Computed values

formula	theory	remark	theoretical slab gap [eV]
amorphous SiO2/largely crystalline HfO2 with an oxide layer of 50% Ge and 50% Ho	r2SCAN with HSE06's opening	a learned potential made the glass; 4f levels left out	4.931
a-SiO₂/largely crystalline HfO₂ with a layer of (Tb,Mg)Ox, Tb:Mg = 75:25	r2SCAN with HSE06's opening	a learned potential made the glass; 4f levels left out	4.958
amorphous SiO2/largely crystalline HfO2 with an oxide layer of 50% Ga and 50% Mo	r2SCAN with HSE06's opening	a learned potential made the glass	3.462